According to r2SCAN+D4, Cd4BeS5 (space group I-4) (under an applied pressure of 2 GPa) has a volume of 22 Å^3/atom.